Simulation summary

crystal	space group	theory	remark	result
Cu2HgSiS4	I-42m, tetragonal	r2SCAN+SOC	The undoped crystal's own electrons and holes change the coefficient by 10 μV/K or more up to 10¹⁸ per cm³ at 600 K and up to 10¹⁹ at 900 K, and the second set's often at heavier doping and lower temperature too. Those values, of which some even have their sign reversed, hang on the gap, and on giving electrons and holes the same relaxation time. r2SCAN usually makes a gap too narrow. HSE06 gives these bands a gap of 1.56 eV	undoped Seebeck coefficient (600 K) -377 μV/K; undoped Seebeck coefficient (900 K) -261 μV/K
InAsSe3	Cmc2_1, orthorhombic	r2SCAN+SOC	The undoped crystal's own electrons and holes change the coefficient by 10 μV/K or more up to 10¹⁸ per cm³ at 900 K, and the second set's often at heavier doping and lower temperature too. Those values hang on the gap, and on giving electrons and holes the same relaxation time. r2SCAN usually makes a gap too narrow. HSE06 gives these bands a gap of 1.12 eV	undoped Seebeck coefficient (600 K) -293 μV/K; undoped Seebeck coefficient (900 K) -212 μV/K
Th2Re2Si2C	C2/m, monoclinic	r2SCAN+SOC	The undoped crystal's own electrons and holes change the coefficient by 10 μV/K or more up to 10²¹ per cm³ at 300 K, up to 10²¹ at 600 K and up to 10²¹ at 900 K, and the second set's often at heavier doping and lower temperature too. Those values, of which some even have their sign reversed, hang on the overlap, and on giving electrons and holes the same relaxation time. r2SCAN can close a real gap. HSE06 gives these bands no gap	undoped Seebeck coefficient (best conducting, 300 K) -15 μV/K; undoped Seebeck coefficient (best conducting, 600 K) -17 μV/K; undoped Seebeck coefficient (best conducting, 900 K) -20 μV/K; undoped Seebeck coefficient (second, 300 K) -25 μV/K; undoped Seebeck coefficient (second, 600 K) -42 μV/K; undoped Seebeck coefficient (second, 900 K) -48 μV/K
PtO	P42/mmc	r2SCAN+SOC	The undoped crystal's own electrons and holes change the coefficient by 10 μV/K or more up to 10²⁰ per cm³ at 300 K, up to 10²¹ at 600 K and up to 10²¹ at 900 K, and the second set's often at heavier doping and lower temperature too. Those values hang on the overlap, and on giving electrons and holes the same relaxation time. r2SCAN can close a real gap	undoped Seebeck coefficient (300 K) 19 μV/K; undoped Seebeck coefficient (600 K) 49 μV/K; undoped Seebeck coefficient (900 K) 54 μV/K
Ba4Bi2O9	P-1, triclinic	r2SCAN+SOC	The undoped crystal's own electrons and holes change the coefficient by 10 μV/K or more up to 10¹⁸ per cm³ at 900 K, and the second set's often at heavier doping and lower temperature too. Those values hang on the gap, and on giving electrons and holes the same relaxation time. r2SCAN usually makes a gap too narrow; The holes are so heavy that they may hop rather than move in bands, which the calculation assumes	undoped Seebeck coefficient (best conducting, 900 K) -810 μV/K; undoped Seebeck coefficient (second, 900 K) -738 μV/K; undoped Seebeck coefficient (third, 900 K) -546 μV/K
HfTi2Pt4Sb4	I-42m, tetragonal	r2SCAN+SOC	The undoped crystal's own electrons and holes change the coefficient by 10 μV/K or more up to 10¹⁹ per cm³ at 900 K, and the second set's often at heavier doping and lower temperature too. Those values hang on the gap, and on giving electrons and holes the same relaxation time. HSE06 gives these bands a gap of 1.36 eV	undoped Seebeck coefficient (600 K) 24 μV/K; undoped Seebeck coefficient (900 K) 41 μV/K
ScSbSe3	R3m, rhombohedral	HSE06+SOC	-	undoped Seebeck coefficient (900 K) 126 μV/K
Bi3InO7	C222_1, orthorhombic	r2SCAN+SOC	The undoped crystal's own electrons and holes change the coefficient by 10 μV/K or more up to 10¹⁹ per cm³ at 300 K, up to 10²⁰ at 600 K and up to 10²¹ at 900 K, and the second set's often at heavier doping and lower temperature too. Those values, of which some even have their sign reversed, hang on the gap, and on giving electrons and holes the same relaxation time. r2SCAN usually makes a gap too narrow. HSE06 gives these bands a gap of 0.39 eV	undoped Seebeck coefficient (300 K) -160 μV/K; undoped Seebeck coefficient (600 K) -39 μV/K; undoped Seebeck coefficient (900 K) 0 μV/K
Bi4SiSe7	P-3m1, trigonal	HSE06+SOC	-	undoped Seebeck coefficient (300 K) -191 μV/K; undoped Seebeck coefficient (600 K) -147 μV/K; undoped Seebeck coefficient (900 K) -122 μV/K
SrLaI4	C2/c	r2SCAN+SOC	The undoped crystal's own electrons and holes change the coefficient by 10 μV/K or more up to 10²⁰ per cm³ at 300 K, up to 10²⁰ at 600 K and up to 10²⁰ at 900 K, and the second set's often at heavier doping and lower temperature too. Those values hang on the overlap, and on giving electrons and holes the same relaxation time. r2SCAN can close a real gap	undoped Seebeck coefficient (third, 300 K) -13 μV/K; undoped Seebeck coefficient (third, 600 K) -25 μV/K; undoped Seebeck coefficient (third, 900 K) -76 μV/K
Ba5Cd2Sb4O2	C2/m, monoclinic	r2SCAN+SOC	The undoped crystal's own electrons and holes change the coefficient by 10 μV/K or more up to 10¹⁸ per cm³ at 300 K, up to 10²⁰ at 600 K and up to 10²⁰ at 900 K, and the second set's often at heavier doping and lower temperature too. Those values, of which some even have their sign reversed, hang on the gap, and on giving electrons and holes the same relaxation time. r2SCAN usually makes a gap too narrow. HSE06 gives these bands a gap of 0.37 eV	undoped Seebeck coefficient (300 K) -16 μV/K; undoped Seebeck coefficient (600 K) -76 μV/K; undoped Seebeck coefficient (900 K) -90 μV/K
HfSe3	P21/m	r2SCAN+SOC	The undoped crystal's own electrons and holes change the coefficient by 10 μV/K or more up to 10¹⁹ per cm³ at 600 K and up to 10²⁰ at 900 K, and the second set's often at heavier doping and lower temperature too. Those values, of which some even have their sign reversed, hang on the gap, and on giving electrons and holes the same relaxation time. r2SCAN usually makes a gap too narrow. HSE06 gives these bands a gap of 0.79 eV	undoped Seebeck coefficient (300 K) -275 μV/K; undoped Seebeck coefficient (600 K) -231 μV/K; undoped Seebeck coefficient (900 K) -209 μV/K